DFT results

With HSE06 hybrid DFT, we obtain for monoclinic MgSiO2(OH)2 (P21/c) a calculated band gap of 7.27 eV.

With r2SCAN meta-GGA, we obtain for orthorhombic HfOsAs (Pnma) a calculated band gap of 0.00 eV. Measurements on HfOsAs (C22 (Fe2P type), P-62m) find a band gap of 0 eV (a metal, no gap).

Calculations on monoclinic BiZnAsBr2 (Pm) with HSE06 hybrid DFT yield a calculated band gap of 1.31 eV.

Calculations on LiSrPo3 (Cmcm) with GGA-PBEsol yield a calculated band gap of 0.00 eV.

With r2SCAN meta-GGA, we obtain for tetragonal YAlN2 (I-42d) a calculated band gap of 3.31 eV.

With r2SCAN meta-GGA, we obtain for monoclinic EuTiO3Br (C2/m) a calculated band gap of 0.28 eV.

Calculations on tetragonal Pt2SeCl2 (I-4m2) with r2SCAN meta-GGA yield a calculated band gap of 1.06 eV.

With HSE06 hybrid DFT, we obtain for PbBrF (P4/nmm) a calculated band gap of 3.50 eV.